Simulation summary

Q: What does HSE06 give for the In₃AsSe₂S(010) surface (Pmn2₁) (InAs termination above InS, from the bulk band edges)?
A: The surface electron affinity χ is 4.11 eV.

Q: What does HSE06 give for K on Sn's site next to Y on Sn's site in alpha-SnO (P4/nmm)?
A: The M_tot (q = 0) is 0 μB.

Q: What does r2SCAN give for CaInSn (P21/c)?
A: The electric field gradient Vzz at Ca is -1.20 ×10²¹ V/m², the asymmetry parameter of the electric field gradient at Ca is 0.53, the unsigned quadrupole coupling constant (QCC) of Ca is 1.18 MHz, the highest NQR transition frequency for Ca is 0.246 MHz, the electric field gradient Vzz at In is -3.65 ×10²¹ V/m² and the asymmetry parameter of the electric field gradient at In is 0.61.

Task: estimate the r²SCAN with HSE06 band edges result for Oᵢ in Lu₂Ge₂O₇ (P-1) (remark: further charges may be stable).
Answer: zero-phonon transition energy for electron capture by the q = -1 defect 3.40 eV, Franck–Condon shift for electron capture at charge -1 1.65 eV, average phonon energy for electron capture in charge state -1 52 meV, Huang–Rhys factor (lower bound) for electron capture in the -1 charge state 31.8, classical barrier for electron capture by multiphonon emission at a center of charge -1 0.46 eV and emission peak energy for radiative electron capture in charge state -1 1.75 eV

Q: What does the study of a defect (r²SCAN+rVV10, against HSE06's band edges) give for Hᵢ in WCuAgS₄ (I222)?
A: The defect formation energy for a midgap Fermi level, minimized over the allowed atomic chemical potentials is 1.73 eV.

Task: estimate the r2SCAN result for La2CF (R-3m).
Answer: density ρ 6.54 g/cm3, energy above the lowest-energy combination of other phases 4 meV per atom, cohesion energy 5.76 eV/atom and N(EF) 0.37 per eV per atom

Task: estimate the r2SCAN result for V2MoS8 (Cmm2).
Answer: calculated band gap Eg 0.00 eV

Task: estimate the rVV10 result for C₁₆H₁₂Te₂ (P2₁/c) (remark: doubtful: the cell isn't fully relaxed).
Answer: V/N 11.9 Å^3/atom

Task: estimate the r²SCAN+U result for CrP₄O₁₂ (C2/c).
Answer: effective density of states for holes at room temperature 1.5e+20 per cm³, energy offset ΔE to the next same-spin valence band 0.02 eV and ΔE to VB top of opposite spin 0.26 eV

Q: What does r²SCAN+rVV10 with dielectric-dependent hybrid r²SCAN band edges give for the I-42d ZnSnAs₂(100)/I-42d CdSnAs₂(100) heterojunction, coincidence cell 2 (remark: not checked against measurements)?
A: The electron barrier from CdSnAs₂ into ZnSnAs₂ is 0.46 eV.

Task: estimate the r²SCAN+rVV10 result for Ge₂₁Si₁₈S₆₁ glass (remark: a learned potential made the glass; this method failed its lab check; its conductivities tend to be low).
Answer: thermal conductivity (Allen-Feldman, 300 K) 0.220 W/m·K and thermal diffusivity a (T = 300 K) 0.162 mm²/s

Q: What does r2SCAN give for Al₂ZnAg (P2/m)?
A: The Drude plasma frequency is 8.67 eV, the root-mean-square Fermi velocity is 12.5 ×10⁵ m/s, the figure of merit ρ0λ is 8.49 ×10⁻¹⁶ Ω m², the minimum plasma frequency is 7.26 eV, the maximum Drude plasma frequency is 9.31 eV and the ρλ product along the best axis is 7.52 ×10⁻¹⁶ Ω m².

Q: What does r2SCAN give for MgGa2SnN4 (Pc)?
A: The shear modulus μ is 86 GPa and the Young's modulus (Y) is 220 GPa.

Q: What does HSE06+D3(BJ) give for a free-standing 2D crystal of ordered Hf₀.₆Zr₀.₄S₀.₄Se₁.₆ (Cm) (2-layer)?
A: The calculated band gap Eg is 1.27 eV.

Task: estimate the r2SCAN result for SrY2Ir2 (I4/mmm) (remark: metallic, and in good metals electrons carry most of the heat).
Answer: Pugh's ductility index (B/G) 3.01, vl 3.76 km s⁻¹, shear wave velocity 1.80 km s⁻¹, average sound speed v_avg 2.03 km s⁻¹, θD 205 K and theoretical minimum κL 0.47 W/m·K

Q: What does PBEsol+DMFT give for Al₃FeMn₂ (P4/mmm) (+2% biaxial strain parallel to (001), zero out-of-plane strain)?
A: The largest long-lived d-shell local moment in the paramagnetic state is 2.301 μB and the largest instantaneous d-shell moment m_inst is 2.777 μB.